Calculated properties

monoclinic Cu2Ga2SeTe3 (1 1 0) surface [No. 5], Se termination above Ga, from the bulk band edges by HSE06 -> E_vac − E_CBM 4.1 eV
orthorhombic As2Fr2Ga2O7 [No. 44] by HSE06 -> computed energy gap 4.8 eV
I41/amd TiO2(112) on C2/m As2Te3(001) by r2SCAN+rVV10 with HSE06 band edges -> VBO (TiO2 − As2Te3) -3.32 eV, CBO (TiO2 − As2Te3) -0.39 eV
triclinic Cl8H2LiPu [No. 2] by r2SCAN+rVV10 shifted to the HSE06 gap -> computed E_onset − E_g 0.44 eV, threshold energy for direct absorption of 10 per micrometer 2.98 eV, direct absorption coefficient at 589 nm 0.00 per μm, ideal solar cell efficiency for a 0.5 μm thick absorber with direct absorption only 7.1 %
cubic FeMoNbTa [No. 216] by r2SCAN -> magnetic moment per atom 0.0 μB/atom
orthorhombic Ca3SeTe2 [No. 71], at 600 kelvin by r2SCAN+rVV10 -> upper cut-off frequency enclosing 50% of the integrated spectral thermal conductivity κ(ω) for 100 nm grains 64 cm⁻¹, upper cut-off frequency enclosing 90% of the integrated spectral thermal conductivity κ(ω) for 100 nm grains 103 cm⁻¹
Ti5Al [P-62m] by r2SCAN -> plasma frequency ω_p 2.78 eV, root-mean-square Fermi velocity 2.62 ×10⁵ m/s, ρ_0 × λ 17.1 ×10⁻¹⁶ Ω m², minimum plasma frequency 2.61 eV, ω_p,max 3.10 eV, best-axis ρλ 14.3 ×10⁻¹⁶ Ω m²
La3Au3Sb4 [I-43d], holes by r2SCAN+SOC (remark: The undoped crystal's own electrons and holes change the coefficient by 10 μV/K or more up to 10¹⁸ per cm³ at 600 K and up to 10¹⁹ at 900 K, and the second set's often at heavier doping and lower temperature too. Those values, of which some even have their sign reversed, hang on the gap, and on giving electrons and holes the same relaxation time. r2SCAN usually makes a gap too narrow. HSE06 gives these bands a gap of 0.77 eV) -> thermopower S with 1e+18 carriers/cm³ at 300 K 599 μV/K, thermopower S with 1e+19 carriers/cm³ at 300 K 402 μV/K, thermopower S with 1e+20 carriers/cm³ at 300 K 211 μV/K, thermopower S with 1e+21 carriers/cm³ at 300 K 72 μV/K
rhombohedral AuGaSeTe [No. 160], same cell size and shape as TlGaSeTe by HISS+SOC -> computed energy gap 0.0 eV
triclinic Ag8SeTe3 [No. 1] by r2SCAN -> E_hull 25 meV/atom, E_coh 2.78 eV per atom, density 7.84 g cm⁻³, heat of formation with spin-orbit effects included -0.080 eV per atom
tetragonal Cu3Sn4Sr2Zn [No. 115] by r2SCAN -> (ρλ)_max (worst transport axis) 27.6 ×10⁻¹⁶ Ω m²
tetragonal MoNb6Ni [No. 139] by r2SCAN -> mean atoms-in-molecules (AIM) charge on Nb 0.26 e, mean atoms-in-molecules (AIM) charge on Mo -0.70 e, mean atoms-in-molecules (AIM) charge on Ni -0.89 e